crystal	symmetry	theory	net magnetization [T]	spin polarisation P(EF) [%]
monoclinic NiPd6Au2	#12	r2SCAN	0.22	-58